1. In<sub>2</sub>AlP<sub>2</sub>As (space group P-3m1, trigonal): DFT-HSE06 lowest optical phonon at the zone centre (negative if imaginary) 58.49 cm⁻¹
2. strontium hafnium platinum oxide Sr<sub>2</sub>HfPtO<sub>6</sub> (space group C2/m, monoclinic): DFT-r2SCAN (remark: doubtful: two programs disagree under PBEsol) lowest optical phonon at the zone centre (negative if imaginary) 59.48 cm⁻¹
3. intermetallic TaNb (space group Cmme, orthorhombic): DFT-HSE06 lowest optical phonon at the zone centre (negative if imaginary) 62.54 cm⁻¹
4. yttrium cobalt antimonide Y<sub>2</sub>Co<sub>5</sub>Sb<sub>2</sub> (space group P4/mmm, tetragonal): DFT-PBEsol lowest optical phonon at the zone centre (negative if imaginary) 29.26 cm⁻¹
5. lithium copper bismuth sulfide LiCu<sub>2</sub>BiS<sub>4</sub> (space group I-42m, tetragonal), -0.75% biaxial strain in the (001) plane: DFT-HSE06 lowest optical phonon at the zone centre (negative if imaginary) 68.81 cm⁻¹
6. potassium silver fluoride KAgF<sub>2</sub> (space group Pmma, orthorhombic): DFT-PBEsol lowest optical phonon at the zone centre (negative if imaginary) -114.2 cm⁻¹
7. In<sub>2</sub>TeS<sub>4</sub> (space group C2/m, monoclinic), -2.25% biaxial strain in the (001) plane: rVV10 lowest optical phonon at the zone centre (negative if imaginary) 15.77 cm⁻¹
8. intermetallic Ca<sub>2</sub>PdIn (space group P4/mmm, tetragonal): DFT-HSE06 (remark: doubtful: the k-mesh, or the interpolation on it, may be too coarse) lowest optical phonon at the zone centre (negative if imaginary) 70.95 cm⁻¹
9. calcium cadmium phosphide Ca<sub>3</sub>Cd<sub>2</sub>P<sub>4</sub> (space group C2/m, monoclinic): DFT-r2SCAN lowest optical phonon at the zone centre (negative if imaginary) 75.65 cm⁻¹
10. nickel platinum fluoride NiPtF<sub>6</sub> (space group R-3, rhombohedral), +0.75% biaxial strain in the (10-10) plane: DFT-HSE06 lowest optical phonon at the zone centre (negative if imaginary) 130.7 cm⁻¹
11. silver titanium fluoride Ag<sub>3</sub>TiF<sub>7</sub> (space group R3m, rhombohedral): PET-MAD-S 1.6 (machine-learned potential) lowest optical phonon at the zone centre (negative if imaginary) 63.04 cm⁻¹
12. manganese tin sulfide Mn<sub>2</sub>SnS<sub>4</sub> (space group Cmmm, orthorhombic), +0.75% shear strain between [010] and [100]: DFT-PBEsol lowest optical phonon at the zone centre (negative if imaginary) 69.63 cm⁻¹
13. lead cadmium tin selenide Pb<sub>2</sub>CdSnSe<sub>4</sub> (space group R3m, rhombohedral): DFT-PBEsol lowest optical phonon at the zone centre (negative if imaginary) 44.21 cm⁻¹
14. B<sub>4</sub>N<sub>2</sub>AsP (space group Pm, monoclinic), at 4.5 GPa: DFT-r2SCAN lowest optical phonon at the zone centre (negative if imaginary) 173.4 cm⁻¹
15. palladium silver oxide PdAgO<sub>2</sub> (space group Pmmm, orthorhombic), -2% biaxial strain in the (001) plane: BEEF-vdW lowest optical phonon at the zone centre (negative if imaginary) 101.2 cm⁻¹
16. silver thallium indium iodide Ag<sub>2</sub>TlInI<sub>4</sub> (space group P2/m, monoclinic), on the lattice of Na2TlInI4: DFT-r2SCAN lowest optical phonon at the zone centre (negative if imaginary) -29.20 cm⁻¹, mean electronic relative permittivity 5.851, long-wavelength refractive index (mean over directions) 2.419